DFT results

According to r²SCAN+rVV10, Cu3ZrTe4 [P-43m] has an energy above hull of 68 meV/atom, a cohesive energy of 3.95 eV/atom, a states at Fermi level of 0.74 per eV per atom, an unenhanced Sommerfeld coefficient of 14.00 mJ/(mol K²), a density of 6.30 g/cm³ and a formation energy with spin-orbit coupling of -0.394 eV/atom.

At the r2SCAN level, DyCo2Ge2 [I4/mmm] shows a vibrational entropy (50 K) of 14.5 J/(mol K), a vibrational entropy (100 K) of 50.5 J/(mol K), a vibrational entropy (200 K) of 114.0 J/(mol K), a vibrational entropy (298 K) of 158.5 J/(mol K), a vibrational entropy (600 K) of 242.0 J/(mol K) and a vibrational entropy (1000 K) of 305.0 J/(mol K).

According to r2SCAN, antifluorite SnMg$_{2}$ [Fm-3m] has a vibrational entropy (50 K) of 10.2 J/(mol K), a vibrational entropy (100 K) of 33.3 J/(mol K), a vibrational entropy (200 K) of 73.2 J/(mol K), a vibrational entropy (298 K) of 100.5 J/(mol K), a vibrational entropy (600 K) of 151.2 J/(mol K) and a vibrational entropy (1000 K) of 189.0 J/(mol K). When SnMg2 (Fm-3m) is measured, the standard entropy is 101.5 J/(mol K) (298 K).

According to r2SCAN, Eu$_{3}$ReO$_{9}$B [P6$_{3}$] has an energy above hull of 0.0 meV/atom, a cohesive energy of 6.09 eV/atom, a states at Fermi level of 0.87 per eV per atom, an unenhanced Sommerfeld coefficient of 28.7 mJ/(mol K²), a density of 7.39 g/cm³ and a formation energy with spin-orbit coupling of -2.820 eV/atom.

At the r2SCAN level, hexagonal close-packed Al shows a superconducting gap of 0.12 meV, a London penetration depth of 19 nm, a coherence length of 1900 nm, a Sommerfeld coefficient with phonon enhancement of 1.3 mJ/(K² mol of formula units), a states of both spins at Fermi level of 0.39 per eV per atom and a plasma energy of 12.7 eV. Measurements on Al (Fm-3m) find a plasma energy of 15.2 eV (from fit of measured dielectric function to free-electron model, optical). Measurements on Al (phase not stated) find a Sommerfeld coefficient of 1.35 mJ/(mol K²) (normal state in 300 Oe field, low-temperature specific heat).

At the r2SCAN level, Rh$_{3}$Se$_{2}$ [C2/c] shows an energy above hull of 110 meV/atom, a cohesive energy of 4.51 eV/atom, a states at Fermi level of 0.65 per eV per atom, an unenhanced Sommerfeld coefficient of 7.70 mJ/(mol K²) and a density of 9.63 g/cm³.

At the PBEsol+DMFT level, ZnMo$_{2}$ [P-3m1] shows an electronic heat capacity coefficient γ of 2.880 mJ/(mol K²).

At the r2SCAN level, Mo$_{2}$W$_{3}$V$_{2}$ [C2/m] shows an energy above hull of 17 meV/atom, a cohesive energy of 6.45 eV/atom, a states at Fermi level of 0.46 per eV per atom, an unenhanced Sommerfeld coefficient of 7.63 mJ/(mol K²), a density of 13.32 g/cm³ and a formation energy with spin-orbit coupling of -0.082 eV/atom.

According to r²SCAN+U, Co$_{4}$Cu$_{3}$LaO$_{12}$ [Im-3] has a vibrational entropy (50 K) of 8 J/(mol K), a vibrational entropy (100 K) of 48 J/(mol K), a vibrational entropy (200 K) of 172 J/(mol K), a vibrational entropy (298 K) of 296 J/(mol K), a vibrational entropy (600 K) of 584 J/(mol K) and a vibrational entropy (1000 K) of 824 J/(mol K).

At the r²SCAN+U level, CrSnSbO6 [P42nm] shows a vibrational entropy (50 K) of 4.5 J/(mol K), a vibrational entropy (100 K) of 26.1 J/(mol K), a vibrational entropy (200 K) of 85.5 J/(mol K), a vibrational entropy (298 K) of 141.3 J/(mol K), a vibrational entropy (600 K) of 271.8 J/(mol K) and a vibrational entropy (1000 K) of 378.9 J/(mol K).

At the PBEsol+DMFT level, ZnSc2Ni [P4/mmm] shows an electronic heat capacity coefficient γ of 6.232 mJ/(mol K²).

At the r2SCAN level, Zn$_{4}$CoHf$_{5}$ [P4/mmm] shows an energy above hull of 21 meV/atom, a cohesive energy of 4.50 eV/atom, a states at Fermi level of 0.62 per eV per atom, an unenhanced Sommerfeld coefficient of 14.5 mJ/(mol K²), a density of 11.63 g/cm³ and a formation energy with spin-orbit coupling of -0.260 eV/atom.

At the r2SCAN level, V$_{2}$TaSi$_{6}$ [C222] shows an energy above hull of 23 meV/atom, a cohesive energy of 5.47 eV/atom, a states at Fermi level of 0.48 per eV per atom, an unenhanced Sommerfeld coefficient of 10.17 mJ/(mol K²), a density of 6.31 g/cm³ and a formation energy with spin-orbit coupling of -0.439 eV/atom.

According to r2SCAN, Sr6TiIr2O12 [C2/m] has an energy above hull of 0.0 meV/atom, a cohesive energy of 5.62 eV/atom, a states at Fermi level of 0.12 per eV per atom, an unenhanced Sommerfeld coefficient of 5.9 mJ/(mol K²), a density of 6.62 g/cm³ and a formation energy with spin-orbit coupling of -2.599 eV/atom.

At the r²SCAN+rVV10 level, CrH$_{2}$C$_{4}$PO$_{4}$ [Cmce] shows a vibrational entropy (50 K) of 29 J/(mol K), a vibrational entropy (100 K) of 77 J/(mol K), a vibrational entropy (200 K) of 155 J/(mol K), a vibrational entropy (298 K) of 221 J/(mol K), a vibrational entropy (600 K) of 368 J/(mol K) and a vibrational entropy (1000 K) of 496 J/(mol K).

According to r2SCAN, Ni$_{4}$LaAs$_{3}$ [P4/mmm] has an energy above hull of 81 meV/atom, a cohesive energy of 4.50 eV/atom, a states at Fermi level of 0.77 per eV per atom, an unenhanced Sommerfeld coefficient of 14.48 mJ/(mol K²) and a density of 7.79 g/cm³.

At the r²SCAN+rVV10 level, amorphous Zn40Ga30Sn30 oxide (remark: a learned potential made the glass) shows a vibrational entropy at 300 K of 2.51 k_B per atom and a zero-point energy of 65.7 meV/atom.

According to r2SCAN, AlZn$_{2}$AuBa [Imm2] has an energy above hull of 77 meV/atom, a cohesive energy of 2.81 eV/atom, a states at Fermi level of 0.53 per eV per atom, an unenhanced Sommerfeld coefficient of 6.25 mJ/(mol K²), a density of 7.27 g/cm³ and a formation energy with spin-orbit coupling of -0.424 eV/atom.

At the r2SCAN level, Zn$_{4}$Rh$_{2}$Ni [I4/mmm] shows an energy above hull of 30 meV/atom, a cohesive energy of 3.42 eV/atom, a states at Fermi level of 0.17 per eV per atom, an unenhanced Sommerfeld coefficient of 2.80 mJ/(mol K²) and a density of 8.83 g/cm³.

According to r2SCAN, Cu4MnSi2S7 [C2] has a vibrational entropy (50 K) of 43 J/(mol K), a vibrational entropy (100 K) of 127 J/(mol K), a vibrational entropy (200 K) of 280 J/(mol K), a vibrational entropy (298 K) of 395 J/(mol K), a vibrational entropy (600 K) of 622 J/(mol K) and a vibrational entropy (1000 K) of 797 J/(mol K).

According to r²SCAN+rVV10, Sc$_{2}$CaSe$_{4}$ [P2/m] has an isochoric heat capacity (50 K) of 49.0 J/(mol K), an isochoric heat capacity (100 K) of 112.0 J/(mol K), an isochoric heat capacity (200 K) of 154.0 J/(mol K), an isochoric heat capacity (298 K) of 164.5 J/(mol K), an isochoric heat capacity (600 K) of 172.2 J/(mol K) and an isochoric heat capacity (1000 K) of 173.6 J/(mol K).

At the r2SCAN level, Pt$_{4}$Ni$_{3}$Mn [Pmma] shows an energy above hull of 49 meV/atom, a cohesive energy of 5.24 eV/atom, a states at Fermi level of 0.80 per eV per atom, an unenhanced Sommerfeld coefficient of 15.04 mJ/(mol K²), a density of 15.51 g/cm³ and a formation energy with spin-orbit coupling of -0.242 eV/atom.

According to r2SCAN, SiO$_{2}$ [C222$_{1}$] (at 2 GPa) has a lowest optical phonon at the zone centre (negative if imaginary) of 57.22 cm⁻¹, a mean linear thermal expansion coefficient at 300 K of 13.99 10⁻⁶/K, a mean Grüneisen parameter at 300 K of 0.693, a heat capacity at constant pressure at 300 K of 44.22 J/(mol K) and an entropy at 298.15 K of 44.13 J/(mol K). As measured, SiO2 (amorphous, fused silica) at ambient pressure has a linear thermal expansion coefficient of 0.55 10⁻⁶/K (mean). As measured, SiO2 (phase not stated) at ambient pressure has a standard entropy of 41.84 J/(mol K) (298 K). As measured, SiO2 (quartz α) at ambient pressure has a heat capacity of 44.43 J/(mol K). As measured, SiO2 (quartz, P3121) at ambient pressure has a Grüneisen parameter of 0.667 (thermal Grüneisen parameter).

According to a learned potential, harmonic, at constant volume, on a structure that the potential relaxed and DFT didn't, HoYRu2B4 [Pmn21] has a harmonic heat capacity at 298 K by a learned potential of 153.6 J/(mol K).

At the r2SCAN level, Al$_{2}$WTi$_{3}$ [P4/mmm] shows an energy above hull of 21 meV/atom, a cohesive energy of 5.19 eV/atom, a states at Fermi level of 0.47 per eV per atom, an unenhanced Sommerfeld coefficient of 6.66 mJ/(mol K²), a density of 6.56 g/cm³ and a formation energy with spin-orbit coupling of -0.316 eV/atom.

At the r2SCAN level, Na3CoO2 [P42/mnm] shows a vibrational entropy (50 K) of 14.4 J/(mol K), a vibrational entropy (100 K) of 49.8 J/(mol K), a vibrational entropy (200 K) of 115.8 J/(mol K), a vibrational entropy (298 K) of 164.4 J/(mol K), a vibrational entropy (600 K) of 260.4 J/(mol K) and a vibrational entropy (1000 K) of 334.8 J/(mol K).

According to PBEsol+DMFT, chi-Co$_{3}$W has an electronic heat capacity coefficient γ of 17.996 mJ/(mol K²).

At the PBEsol+DMFT level, Mo2CoPt5 [Amm2] shows an electronic heat capacity coefficient γ of 34.392 mJ/(mol K²).

According to r²SCAN+rVV10, amorphous In60Ge26Sn14 oxide (remark: a learned potential made the glass) has a vibrational entropy at 300 K of 2.50 k_B per atom and a zero-point energy of 67.1 meV/atom.

According to r2SCAN, CaIrIn4 [Pmma] has an energy above hull of 0.0 meV/atom, a cohesive energy of 3.60 eV/atom, a states at Fermi level of 0.21 per eV per atom, an unenhanced Sommerfeld coefficient of 2.94 mJ/(mol K²), a density of 8.26 g/cm³ and a formation energy with spin-orbit coupling of -0.462 eV/atom.

At the r2SCAN level, InMg$_{2}$Sc$_{3}$ [P-3m1] shows an energy above hull of 6 meV/atom, a cohesive energy of 3.24 eV/atom, a states at Fermi level of 0.78 per eV per atom, an unenhanced Sommerfeld coefficient of 11.04 mJ/(mol K²) and a density of 3.64 g/cm³.

According to r²SCAN+rVV10, C$_{3}$H$_{9}$AlO$_{9}$ [R-3] has a vibrational entropy (50 K) of 26 J/(mol K), a vibrational entropy (100 K) of 79 J/(mol K), a vibrational entropy (200 K) of 183 J/(mol K), a vibrational entropy (298 K) of 271 J/(mol K), a vibrational entropy (600 K) of 484 J/(mol K) and a vibrational entropy (1000 K) of 691 J/(mol K).